Computed values

## C12H18O4 (P-1)
r2SCAN + spin-orbit coupling results
energy separation of the spin-split valence bands: 0.00 meV
linear-in-k valence-band spin-splitting parameter: 0.00 eV Å
SOC-induced conduction-band spin splitting: 0.00 meV
conduction-band spin-splitting constant α: 0.00 eV Å

## C₁₄H₁₁KO₄ (C2/c, No. 15)
r2SCAN+rVV10 results
shear elastic modulus: 6.3 GPa
Young's modulus E: 16.6 GPa
Poisson ratio (ν): 0.31
mass density: 1.58 g/cm³
bulk modulus −V(∂P/∂V): 13.1 GPa
universal anisotropy index A^U: 4.0

## MgZrPd₂Zn₂ (P3̄m1, No. 164)
r²SCAN results
EFG V_zz (Zn): 7.22 ×10²¹ V/m²
Zn quadrupolar asymmetry parameter η_Q: 0.00
size of the Zn NMR quadrupolar coupling C_Q: 21.3 MHz
highest ν_NQR(Zn): 6.39 MHz

## RbSrRhF₆ (Imma, No. 74)
r²SCAN results
energy above the ground-state hull: 34 meV atom⁻¹
atomization energy per atom: 4.38 eV atom⁻¹
mass density: 4.26 g/cm³

## Au₂ZnSiSe₂S₂ (C2, No. 5), at the lattice parameters of Ag₂ZnSiSe₂S₂
DSH results
calculated minimum direct energy gap: 2.501 eV

## Rh₆In₃Sn₂B₂ (P6̄2m, No. 189)
r²SCAN results
elastic stiffness C11: 241 GPa
elastic stiffness C12: 114 GPa
elastic stiffness C13: 101 GPa
elastic stiffness C33: 343 GPa
elastic stiffness C44: 67.5 GPa

## GeIrTe (P2₁/c, No. 14)
r²SCAN results
EFG V_zz (Ge): -19.0 ×10²¹ V/m²
Ge quadrupolar asymmetry parameter η_Q: 0.38
size of the Ge NMR quadrupolar coupling C_Q: 90.1 MHz
highest ν_NQR(Ge): 14.8 MHz
EFG V_zz (Te): -10.5 ×10²¹ V/m²
Te quadrupolar asymmetry parameter η_Q: 0.45

## Fm-3m ZrN(100) on Fm-3m KI(100)
r2SCAN+rVV10 results
remark: this method failed a lab check: work of separation
separation work: 0.38 J/m2

## Rb2InAlSe4 (Fddd)
r2SCAN+rVV10 results
calculated bandgap energy: 2.5 eV

## sodalite-type Mg₄P₆N₁₂S, As(S)
r2SCAN with HSE06 band edges results
emission FWHM at room temperature for electron capture in charge state 0: 0.53 eV

## C₃H₅CuIN₃S (P2₁/c, No. 14)
r2SCAN+rVV10 results
EFG V_zz (Cu): -2.40 ×10²¹ V/m²
Cu quadrupolar asymmetry parameter η_Q: 0.85
size of the Cu NMR quadrupolar coupling C_Q: 12.8 MHz
highest ν_NQR(Cu): 7.10 MHz
EFG V_zz (S): 21.5 ×10²¹ V/m²
S quadrupolar asymmetry parameter η_Q: 0.34

## Ca₄Al₂N (I4₁/amd, No. 141)
r²SCAN results
lightness in the CIE L*a*b* color space: 73
a*: 0.00
b*: -6
C*_ab: 6